First-principles data

Crystal, Symmetry, System, Theory, Remark, Result
BaYPt2Ga2, P-3m1, -, r2SCAN, -, incompressibility 78 GPa
La3Pt4Al2, C2/m, -, r2SCAN, -, total DOS at the Fermi energy calculated with SOC 0.59 per eV per atom; cohesive energy Ec including the spin-orbit interaction 5.52 eV per atom
BaIn2O4, No. 14, "O vacancy (VO), site 4e at 0.09 0.69 0.45", DD-RSH-CAM, further charges may be stable, transition level ε(2+/0) measured from the VBM 3.48 eV; transition level ε(2+/0) measured down from the CBM 0.43 eV
BiInS3, Pnma, "S vacancy, site 4c at 0.5 0.25 0.12, in the growth that favours it most", r2SCAN+rVV10 with HSE06 band edges, further charges may be stable, formation energy E_f of the defect with charge +2 for a Fermi level at the top of the valence band -1.83 eV; formation energy E_f of the defect with charge 0 for a Fermi level at the top of the valence band 1.74 eV